According to r2SCAN+rVV10 and r2SCAN, Bi3InSe6 (Cmc21) has a 44 component of the elastic stiffness tensor in Voigt notation of 13.2 GPa, a 55 component of the elastic stiffness tensor in Voigt notation of 15.6 GPa and a 66 component of the elastic stiffness tensor in Voigt notation of 10.8 GPa.
At the r2SCAN+U level, Ag3Ni3PtO8 (C2/m) shows a 44 component of the elastic stiffness tensor in Voigt notation of 8.9 GPa, a 55 component of the elastic stiffness tensor in Voigt notation of 6.1 GPa, a 66 component of the elastic stiffness tensor in Voigt notation of 54.9 GPa, a 15 component of the elastic stiffness tensor in Voigt notation of -0.4 GPa, a 25 component of the elastic stiffness tensor in Voigt notation of -5.7 GPa and a 35 component of the elastic stiffness tensor in Voigt notation of -12.2 GPa.
At the r2SCAN+U level, CaZnCo2F8 (Cmmm) shows a mean onsite force constant of the calcium atoms of 180 N/m, a mean onsite force constant of the zinc atoms of 164 N/m, a mean onsite force constant of the cobalt atoms of 197 N/m and a mean onsite force constant of the fluorine atoms of 105 N/m.
According to r2SCAN, Cr4Ni15Zn (P4/mmm) has a Cr 3d partial density of states at the Fermi level per eV per Cr atom of 1.11, a Ni 3d partial density of states at the Fermi level per eV per Ni atom of 0.96 and a Zn 3d partial density of states at the Fermi level per eV per Zn atom of 0.013.
According to r2SCAN+rVV10, MnSbSe2Cl (C2/m) has an electric field gradient Vzz at Sb of -16.7 ×10²¹ V/m², a Sb quadrupolar asymmetry parameter ηQ of 0.09, a magnitude of CQ(Sb) of 219 MHz, a highest ν_NQR(Sb) of 65.5 MHz, an electric field gradient Vzz at Cl of -6.06 ×10²¹ V/m² and a Cl quadrupolar asymmetry parameter ηQ of 0.78.
At the r2SCAN+rVV10 level, niobium trisulfide (P21/m) shows an interlayer distance in the bulk crystal of 9.01 Å and a d_min (interlayer, atom to atom) of 3.30 Å.
At the r2SCAN+rVV10 level, MnSnS3 (Pnma) shows a ħω_p of 1.25 eV, an RMS Fermi velocity of 2.44 ×10⁵ m/s, a ρλ of 83.7 ×10⁻¹⁶ Ω m², a minimum plasma frequency of 1.14 eV, a maximum Drude plasma frequency of 1.31 eV and a ρ0λ along the best axis of 72.7 ×10⁻¹⁶ Ω m².
At the r2SCAN+rVV10 level, CH3CsN2O (P212121) shows a mean Bader effective charge QB of Cs of 0.88 e, a mean Bader effective charge QB of C of 1.85 e, a mean Bader effective charge QB of O of -1.33 e, a mean Bader effective charge QB of N of -1.34 e and a mean Bader effective charge QB of H of 0.42 e.
According to r2SCAN, VCrIrSi (F-43m) has an electronic DOS in a window of about ±0.4 eV centered on the Fermi energy of 0.395 states/eV per atom.
According to r2SCAN, amorphous Fe-Co-B (31 at.% Co and 16 at.% B, balance Fe) (remark: a learned potential made the glass) has a mass density of 7.775 g/cm3, a mean coordination number (MCN) of 12.335, an average nearest-neighbor bond length of 2.475 Å and a per-atom formation energy of 0.024 eV per atom.
At the r2SCAN level, LaAlOSe2 (P4/nmm) shows a volume of 21.1 Å^3/atom.
According to PBEsol, Hf2ZnC (P63/mmc) has an enthalpy of formation of -0.57 eV per atom.
At the r2SCAN level, a (011)-oriented surface of NiPt (Pmma) shows a work function of 5.05 eV.
At the r2SCAN+rVV10 level, IrAsS4 (C2/m) shows a B0 of 49 GPa.
At the r2SCAN+U level, Cu2GeO3 (Cmc21) shows an enthalpy of formation of -1.14 eV per atom.
At the r2SCAN level, BaZnTe2O7 (Ama2) shows an electric field gradient Vzz at Ba of -9.61 ×10²¹ V/m², a Ba quadrupolar asymmetry parameter ηQ of 0.74, a magnitude of CQ(Ba) of 54.8 MHz, a highest ν_NQR(Ba) of 29.8 MHz, an electric field gradient Vzz at Zn of 5.57 ×10²¹ V/m² and a Zn quadrupolar asymmetry parameter ηQ of 0.24.
According to HSE06, Ta7Se12 (C2/m) has a maximum absolute local magnetic moment on Ta (atomic-sphere integration) of 0.69 μB.
At the r2SCAN with spin–orbit coupling level, Ba2Ca2P2S (I4/mmm) (remark: The undoped crystal's own electrons and holes change the coefficient by 10 μV/K or more up to 10¹⁹ per cm³ at 900 K, and the second set's often at heavier doping and lower temperature too. Those values hang on the gap, and on giving electrons and holes the same relaxation time. r2SCAN usually makes a gap too narrow. HSE06 gives these bands a gap of 1.13 eV) shows an undoped Seebeck coefficient α at 600 K (scattering rate ∝ DOS) of -615 μV K⁻¹ and an undoped Seebeck coefficient α at 900 K (scattering rate ∝ DOS) of -425 μV K⁻¹.
According to r2SCAN, ScPt6Sn (P4/mmm) has a calculated band gap in the presence of spin-orbit coupling of 0.00 eV.
At the r2SCAN level, Y2As4O9 (P-1) shows an elastic shear modulus of 29.3 GPa, a Young's modulus of 71.2 GPa, a Poisson's ratio ν of 0.22, a ρ of 4.65 g/cm3, a modulus of hydrostatic compression of 34.8 GPa and an elastic anisotropy index Aᵁ of 1.9.
According to r2SCAN, Rb2Zn3RuF12 (R-3m) has an energy above the convex hull of 52 meV/atom, an E_coh of 3.81 eV per atom and a ρ of 4.06 g/cm3.
At the r2SCAN+U and HSE06 level, K3V3O8 (P-3m1) shows a wavenumber of the most intense infrared band of 750 cm^-1, an integrated IR intensity (strongest peak) of 6888 km/mol, a total infrared absorption intensity of 12878 km/mol and a wavenumber of the highest-lying longitudinal polar phonon of 1011 cm^-1.
At the HSE06+D3 level, rock-salt LaN (Fm-3m) shows an a-axis lattice constant of 5.229 Å. In the lab, LaN (Fm-3m) shows a = 5.295 Å (NaCl type).
At the r2SCAN level, Ti6CoNi (I4/mmm) shows a mean Bader effective charge QB of Ti of 0.53 e, a mean Bader effective charge QB of Co of -1.43 e and a mean Bader effective charge QB of Ni of -1.50 e.